{"formula": "ordered CdSe0.75S0.25", "sg": "Cm, no. 8", "xc": "PET-OMat-S (machine-learned potential)", "conventional cell volume [Å³]": 463.1, "number of atoms in the cell": 16}
{"formula": "TiMo2Nb3C3", "sg": "R3", "xc": "r2SCAN", "conventional cell volume (hexagonal axes, Z = 3) [Å³]": 359.8}
{"formula": "double perovskite Bi2NiMnO6", "sg": "P2_1/c, no. 14", "xc": "r2SCAN", "conventional cell volume [Å³]": 230.0, "number of formula units Z": 2}
{"formula": "Nb2SnS6", "sg": "C2/m, no. 12", "xc": "rVV10", "conventional cell volume (Z = 2) [Å³]": 393.4}
{"formula": "In4GaPSb4", "sg": "Cm, no. 8", "xc": "PBEsol", "conventional cell volume [Å³]": 625.2, "number of formula units Z": 2}
{"formula": "Ta2RuN3", "sg": "P3", "xc": "MACE-MPA-0 (machine-learned potential)", "conventional cell volume (12 atoms) [Å³]": 132.0}
{"formula": "ZnSe", "sg": "R3m, no. 160", "xc": "HSE06", "conventional cell volume (hexagonal axes) [Å³]": 555.1, "number of formula units Z": 12, "volume per atom [Å³]": 23.13}
{"formula": "MnPd2Pb", "sg": "Fm-3m, no. 225", "xc": "optPBE-vdW", "conventional cell volume (16 atoms) [Å³]": 285.6}
{"formula": "KLaScTaO6", "sg": "P4mm, no. 99", "xc": "PBEsol", "conventional cell volume (10 atoms) [Å³]": 131.1}
{"formula": "FeMn2SnO6", "sg": "R3, no. 146", "xc": "MACE-MPA-0 (machine-learned potential)", "remark": "not the ground state", "conventional cell volume (hexagonal axes) [Å³]": 342.9, "number of formula units Z": 3, "volume per atom [Å³]": 11.43}
{"formula": "TiMo2Ru", "sg": "I4/mmm, no. 139", "xc": "PBEsol", "conventional cell volume (Z = 4) [Å³]": 236.6, "volume per atom [Å³]": 14.79}
{"formula": "Cd4TeSe2S", "sg": "I-42m, no. 121", "xc": "r²SCAN+rVV10", "conventional cell volume (16 atoms) [Å³]": 462.7}
{"formula": "K3AlGe2Ta4O17", "sg": "C2/m", "xc": "r2SCAN", "conventional cell volume (Z = 2) [Å³]": 620.5}
{"formula": "InNbO3", "sg": "R3m, no. 160", "xc": "r²SCAN+rVV10", "conventional cell volume (hexagonal axes) [Å³]": 202.7, "number of formula units Z": 3}
{"formula": "CsK5B12O20Br2", "sg": "Pm", "xc": "PBE0", "conventional cell volume [Å³]": 541.2, "number of formula units Z": 1, "volume per atom [Å³]": 13.53}
{"formula": "Fe2CoPt", "sg": "I-4m2", "xc": "SevenNet-l3i5 (machine-learned potential)", "conventional cell volume [Å³]": 99.70, "number of formula units Z": 2}